First-principles data

Formula, Space group, Method, Remark, Result
Sc-Ti-Al compound ScTi4Al15, #87, r²SCAN, -, net moment 0.00 μB/formula unit
elpasolite-type (NH4)2NaCrF6, -, r²SCAN, -, total spin moment 3.00 μB per formula unit
lithium tin nitride Li2SnN2, #122, r²SCAN, -, total spin moment 0.00 μB per formula unit
CoHfBr5F, P21, r²SCAN+U, -, total spin moment 0.00 μB per formula unit
Ge2Se3, #166, vdW-DF-cx, -, magnetic moment 0.00 μB/formula unit
Ru6SiP2, P-62m, r²SCAN, -, net moment per formula unit 1.67 μB
LiCrMo2O8, C2/m, r²SCAN+U, -, magnetic moment per formula unit 0.00 μB
Ba3SrLa4V8O24, P4/mmm, r²SCAN, -, magnetic moment per formula unit 0.00 μB
Bi7Cd16ScSb8O48, #146, r²SCANh, -, total magnetic moment 0.00 μB per formula unit
silver gold fluoride AgAuF4, #12, r²SCAN+rVV10, -, net magnetic moment 0.00 μB per formula unit
A15 Cr3Si, -, revTPSS, -, total spin moment per formula unit 0.00 μB
LaCuF6, R-3, LDA+U, other calculations of this phase find no net moment, total magnetic moment per formula unit 2.0 μB
spinel HgCr2S4, -, HSEsol, -, total spin moment 6.00 μB/formula unit
actinium indium nitride Ac3InN, #221, PBEsol, -, total magnetic moment per formula unit 0.00 μB
Ca-Pd-Au compound Ca2Pd3Au, #166, r²SCAN, -, magnetic moment 0.00 μB/formula unit
YSc15SnSi15O56, #5, r²SCAN, -, net moment 0.00 μB/formula unit
Mo-Rh-Al compound MoRh2Al3, #123, PBEsol, -, magnetic moment 0.36 μB/formula unit
strontium protactinium titanium oxide Sr3PaTi2O9, #164, r²SCAN, -, total spin moment per formula unit 1.00 μB
Hf-Ti-Al compound HfTi2Al, #63, r²SCAN, -, net moment 0.00 μB/formula unit
TiNbCu, P4/nmm, r²SCAN, -, net moment 0.00 μB/formula unit
BaNd2MnSeS4, #62, r²SCAN, 4f moments left out, total spin moment 0.00 μB per formula unit
Ca2BN2(N3), R-3m, HSE06, -, net moment per formula unit 0.00 μB
iron cobalt boride FeCo3B4, #36, PBEsol, another spin order may be lower, net moment per formula unit 0.68 μB
NiGe(BO3)2, #148, r²SCAN+U, -, magnetic moment 2.0 μB/formula unit
uranium gold antimonide UAuSb2, #129, HISS, not the ground state, net magnetic moment 2.24 μB per formula unit
strontium ruthenium lead oxide Sr2RuPbO6, #123, PBEsol, doubtful; another spin order may be lower, net magnetic moment 2.73 μB/formula unit
FeRh2Sb, I4/mmm, TM, -, net moment per formula unit 3.33 μB
Mn2P3O10, #11, r²SCAN, -, magnetic moment 9.0 μB per formula unit
MoBSe3, P-3m1, rev-vdW-DF2, -, net magnetic moment 0.00 μB per formula unit
ZrFe4Pd, F-43m, PBEsol, -, net magnetic moment 7.95 μB per formula unit
CoAg2Al, R-3m, LDA, another spin order may be lower, total magnetic moment per formula unit 1.65 μB
La-Mg compound La8Mg, #139, PBEsol, -, magnetic moment 0.00 μB per formula unit